1. ZnCu₂Ba (#160): DFT-r2SCAN mean net atomic charge of Ba from Bader analysis 1.14 e, mean net atomic charge of Cu from Bader analysis -0.45 e, mean net atomic charge of Zn from Bader analysis -0.25 e
2. Pu₃ScCs₂O₁₂ (#166): DFT-HSE06 calculated smallest direct gap 2.48 eV
3. Ni3Ir2 (R-3m), (10-11) surface, ending in half a plane of Ni over Ni and Ir: DFT-r2SCAN scalar surface stress ½ Tr f (positive if tensile) 1.9 N/m
4. ordered CdGe₀.₅Si₀.₅As₂ (#82), positive charge carriers (holes): r²SCAN + spin-orbit coupling (remark: The undoped crystal's own electrons and holes change the coefficient by 10 μV/K or more up to 10¹⁸ per cm³ at 900 K, and the second set's often at heavier doping and lower temperature too. Those values hang on the gap, and on giving electrons and holes the same relaxation time. r2SCAN usually makes a gap too narrow. HSE06 gives these bands a gap of 1.01 eV) largest ratio of power factor to scattering time at 300 K with a thermopower of at least 100 μV/K in magnitude 7.0 ×10¹⁰ W/(m K² s), largest ratio of power factor to scattering time at 600 K with a thermopower of at least 100 μV/K in magnitude 30 ×10¹⁰ W/(m K² s)
5. C3H8N10O4 (P-1): r²SCAN+rVV10 second-order elastic constant C44 9.9 GPa, second-order elastic constant C55 10.1 GPa, second-order elastic constant C66 4.7 GPa, second-order elastic constant C14 -7.0 GPa, second-order elastic constant C15 -1.2 GPa, second-order elastic constant C16 -0.3 GPa
6. (100) NaNiSO₄F surface (#15): r²SCAN+U γ_surf 0.36 J m⁻²
7. ZnAg₂F₈ (#14): DFT-r2SCAN B_0 34 GPa
8. cubic LaAlO₃(110)/orthorhombic Bi₂MoO₆(120): r²SCAN+rVV10 with HSE06 band edges valence band offset ΔE_v (positive if lower in Bi₂MoO₆) -0.345 eV, conduction band offset ΔE_c (positive if lower in Bi₂MoO₆) 1.48 eV
9. AgHgBiF6 (P3): G0W0+BSE binding energy E_b of the lowest-energy direct exciton 0.991 eV, optical gap (lowest bright exciton) 4.392 eV, real part of the complex refractive index at 589 nm with excitonic effects 1.813
10. MnPdY (#51): DFT-PBEsol (remark: not the ground state; doubtful) calculated band gap 0.00 eV
11. Zn₅Cd₂S₄Se₃ (#160): DFT (LDA) calculated band gap 0.73 eV
12. VCsP₂S₇ (#5): DFT-r2SCAN B_0 17 GPa